Computed values

GGA-PBEsol run on lead titanium oxide Pb2Ti2O5 (#123) finished: lowest zone-center optical phonon frequency (negative if imaginary) = -153.3 1/cm
HISS run on manganese metasilicate (#148), +1.6% biaxial strain in the (0001) plane, other dimensions held finished: lowest zone-center optical phonon frequency (negative if imaginary) = 171.0 1/cm
HSE run on VAl2W3 (P4/mmm) finished: lowest zone-center optical phonon frequency (negative if imaginary) = 105.2 1/cm
r²SCAN run on Li2ClBr (#115), at 2 GPa finished: lowest zone-center optical phonon frequency (negative if imaginary) = 86.19 1/cm, orientationally averaged electronic relative permittivity εr,∞ = 2.618, n∞ (orientational average) = 1.618, signed birefringence (nε − nω) = -0.001
SevenNet-l3i5 (machine-learned potential) run on Zr3CN (#148) finished: lowest zone-center optical phonon frequency (negative if imaginary) = 130.4 1/cm
HSE run on Sr2Y2NaAgSe6 (Amm2) finished: lowest zone-center optical phonon frequency (negative if imaginary) = 28.92 1/cm
HSE run on V5Ir intermetallic (#65) finished: lowest zone-center optical phonon frequency (negative if imaginary) = 175.2 1/cm
GGA-PBEsol run on magnesium tantalum niobium nitride Mg4TaNbN6 (#5) finished: lowest zone-center optical phonon frequency (negative if imaginary) = 26.07 1/cm, orientationally averaged electronic relative permittivity εr,∞ = 8.890, n∞ (orientational average) = 2.982